Task: estimate the r2SCAN+rVV10 with HSE06 band edges result for I4/mcm KN3(100) on Ia-3 Gd2O3(110) (remark: 4f levels left out).
Answer: VBO (KN3 − Gd2O3) -0.748 eV and CBO (KN3 − Gd2O3) -0.619 eV

Task: estimate the r2SCAN+rVV10 with HSE06 band edges result for InN(10-10) with a CaPtF6(01-12) overlayer.
Answer: VBO (CaPtF6 − InN) -2.46 eV and CBO (CaPtF6 − InN) 1.50 eV

Task: estimate the r2SCAN+rVV10 result for ZnSnSb2(100) with a CuInTe2(001) overlayer, lattice match 2 (remark: not checked against measurements).
Answer: VBO (CuInTe2 − ZnSnSb2) 0.09 eV and CBO (CuInTe2 − ZnSnSb2) 0.32 eV

Q: What does r2SCAN+rVV10 with HSE06 band edges give for Cu2CdGeSe4(001) with a SrTiO3(100) overlayer?
A: The VBO (SrTiO3 − Cu2CdGeSe4) is -1.63 eV and the CBO (SrTiO3 − Cu2CdGeSe4) is 0.88 eV.

Task: estimate the r2SCAN+rVV10 result for CdSnP2(100) with a MgGeAs2(100) overlayer, lattice match 2 (remark: not checked against measurements).
Answer: VBO (MgGeAs2 − CdSnP2) -0.01 eV and CBO (MgGeAs2 − CdSnP2) 0.38 eV

Q: What does r2SCAN+rVV10 with HSE06 band edges give for Ia-3 Dy2O3(110) on P4/nmm Ba2OTe(001) (remark: 4f levels left out)?
A: The VBO (Dy2O3 − Ba2OTe) is -1.77 eV and the CBO (Dy2O3 − Ba2OTe) is 1.31 eV.

Task: estimate the r2SCAN+rVV10 with HSE06 band edges result for tetragonal ZrO2(001) with an InGaN2(100) [wurtzite (11-20)] overlayer.
Answer: VBO (InGaN2 − ZrO2) 1.99 eV and CBO (InGaN2 − ZrO2) -2.11 eV

Task: estimate the r2SCAN+rVV10 with HSE06 band edges result for KSnAs(10-10) with a Te(10-10) overlayer.
Answer: VBO (Te − KSnAs) -0.39 eV and CBO (Te − KSnAs) -0.84 eV

Q: What does r2SCAN+rVV10 with HSE06 band edges give for NdNbO4(010) with an AgCl(110) overlayer (remark: 4f levels left out)?
A: The VBO (AgCl − NdNbO4) is 1.53 eV and the CBO (AgCl − NdNbO4) is -1.30 eV.

Task: estimate the r2SCAN+rVV10 with HSE06 band edges result for InGaSb2(100) [zincblende (110)] with a KNbO3(010) overlayer.
Answer: VBO (KNbO3 − InGaSb2) -2.84 eV and CBO (KNbO3 − InGaSb2) 0.34 eV

Q: What does r2SCAN+rVV10 with HSE06 band edges give for Pnma SrV2O6(001) on F-43m AlAs(110)?
A: The VBO (SrV2O6 − AlAs) is -3.70 eV and the CBO (SrV2O6 − AlAs) is -1.47 eV.

Q: What does r2SCAN+rVV10 with HSE06 band edges give for R-3m CaCN2(11-20) on P-3m1 ZrS2(0001)?
A: The VBO (CaCN2 − ZrS2) is 0.95 eV and the CBO (CaCN2 − ZrS2) is 4.13 eV.

Q: What does r2SCAN+rVV10 with HSE06 band edges give for TlI(111) with a MgGeAs2(110) overlayer?
A: The VBO (MgGeAs2 − TlI) is 0.98 eV.

Q: What does r2SCAN+rVV10 with HSE06 band edges give for Fm-3m NaBr(100) on Pbam Bi2Al4O9(100), fit 2?
A: The VBO (NaBr − Bi2Al4O9) is -1.39 eV and the CBO (NaBr − Bi2Al4O9) is 0.0884 eV.

Q: What does r2SCAN+rVV10 with HSE06 band edges give for SrF2(110) with a Si2CN4(100) overlayer?
A: The VBO (Si2CN4 − SrF2) is 3.17 eV and the CBO (Si2CN4 − SrF2) is -0.137 eV.

Q: What does r2SCAN+rVV10 with HSE06 band edges give for Ga2Se3(010) with a CuCl(110) overlayer?
A: The VBO (CuCl − Ga2Se3) is 0.568 eV and the CBO (CuCl − Ga2Se3) is 0.876 eV.